Simulation summary

crystal; space group; method; remark; result
Mo2NbPt; P4_2/mmc, no. 131; PBEsol; -; "unit cell volume 126.0 Å³; number of atoms in the cell 8; volume per atom 15.75 Å³"
ZnSb4Te7; P-3m1; r²SCAN+rVV10; -; "unit cell volume 374.7 Å³; number of formula units Z 1"
MoZn2; Cmcm, no. 63; PBEsol; -; unit cell volume (Z = 4) 171.6 Å³
NiAs-type PtSb; -; r2SCAN; -; "unit cell volume 83.60 Å³; number of formula units Z 2"
HfLu2O5; C2/c, no. 15; PBE; -; unit cell volume (32 atoms) 444.5 Å³
Ag4BaSe6Sr3; Cm, no. 8; SevenNet-0 (machine-learned potential); -; unit cell volume (28 atoms) 757.3 Å³
Pt8Zr; I4/mmm, no. 139; EAM (force field); -; unit cell volume (Z = 2) 287.7 Å³
IrLiPSc; F-43m, no. 216; r2SCAN; -; "unit cell volume 223.4 Å³; number of atoms in the cell 16"
CrI4La2O2; P2_1/m, no. 11; r²SCAN+U; -; unit cell volume (Z = 2) 557.8 Å³
Al5As4In2P3; R3m, no. 160; PET-OMat-S (machine-learned potential); -; "unit cell volume (hexagonal axes) 1004 Å³; number of atoms in the cell 42"
Pb2S3Tl2; C2/m, no. 12; r²SCAN+rVV10+SOC; -; unit cell volume (14 atoms) 385.4 Å³
ilmenite-type Cl3MgNa; -; r²SCAN+rVV10; -; unit cell volume (hexagonal axes, Z = 6) 669.0 Å³
CuGaGeP3; P4/nmm, no. 129; r²SCAN+rVV10; -; unit cell volume (Z = 2) 194.4 Å³
Ca5Sb3; P63/mcm; r²SCAN+rVV10; -; unit cell volume (16 atoms) 488.0 Å³
HfMoSi; Pnma; PBE; -; unit cell volume (12 atoms) 199.0 Å³
Co2Ge2TaTi; P4mm, no. 99; SevenNet-0 (machine-learned potential); doubtful: it relaxed to a cell whose proportions differ from the given one's by over 8%; "unit cell volume (Z = 1) 86.34 Å³; volume per atom 14.39 Å³"